DFT results

Compound  Symmetry  Case  Theory  Remark  Result
BaZn3(NH2)3ClF4  P1  -  DFT (r2SCAN)  -  atomic volume 14.1 Å^3/atom
Pd3Zn intermetallic  P4/mmm  -  DFT (r2SCAN)  -  atomic volume 14.4 Å^3/atom
rubidium indium bromide (Rb2InBr5)  P4/mmm  -  DFT (r2SCAN)  -  formation energy from the elements -1.63 eV per atom
wurtzite BeO  -  Li_Be–Va_O center  DFT (r2SCAN)  Li_Be–v_O(-3) is lower with its parts further apart; some electrons of Li_Be–v_O(-4) may be the host's own; Li_Be–v_O(-4) has rearranged away from the named sites; Li_Be–v_O(-4) may not be converged  (3-/4-) CTL above the VBM 8.41 eV
CuAu2AsS4  I-42m  -  DFT (r2SCAN)  without LO-TO splitting  highest Γ-point phonon frequency 310 cm^-1
AcZn2VN4  I-42m  -  DFT (r2SCAN)  -  energy above the convex hull 0.0 meV atom⁻¹; atomisation energy per atom 4.62 eV per atom; D_calc 7.28 g/cm3; energy of formation including the spin-orbit interaction -0.836 eV per atom
YMgTl intermetallic  P-62m  (10-10) facet, outermost layer YMgTl, subsurface Mg and, on the other side, outermost layer Mg, subsurface Tl  DFT (r2SCAN)  -  surface energy γ̄ (mean of top and bottom surfaces) 1.19 J/m^2; mean tensile surface stress averaged over in-plane directions 0.7 N/m
potassium cobalt iron chloride (KCoFe2Cl8)  P1  -  r2SCAN+U+rVV10  -  formation energy from the elements -1.24 eV per atom
V4Ni5Rh4  I4/m  -  DFT (r2SCAN)  -  V-site V_zz -2.00 ×10²¹ V/m²; electric field gradient asymmetry η at the vanadium nucleus 0.76; magnitude of C_Q(V) 2.52 MHz; highest zero-field quadrupole resonance frequency of the V nuclei 0.506 MHz; Rh-site V_zz -3.05 ×10²¹ V/m²; electric field gradient asymmetry η at the rhodium nucleus 0.86
Sb3Se2  R-3m  -  r2SCAN+rVV10  -  atomic volume 27.7 Å^3/atom
Sb-doped Ti5Si3(0001)/Si(111) interface (Sb on Si site)  -  1.95×10¹⁴ atoms/cm²  DFT (r2SCAN)  the contact is strongly strained; a lone dopant may differ; an idealized interface; this method failed its lab check  E(Si site, interior of Si) − E(main interface site) 1.08 eV; energy at the substitutional site in the sixth Si atomic layer relative to the main interface site 0.89 eV; E_rel (substitutional, Si atomic layer 3, main interface site = 0) 0.38 eV; ΔE (substituting for Si in Si atomic layer 2, relative to the main interface site) 0.00 eV; E(Si site, 1st atomic layer of Si) − E(main interface site) 0.20 eV; energy difference, bulk interstitial in Ti5Si3 minus principal interface site 0.40 eV
Zr6CN(10-10) slab  P-31c  outermost layer half a layer of Zr4N2, subsurface Zr4C  DFT (r2SCAN)  -  electron work function 3.22 eV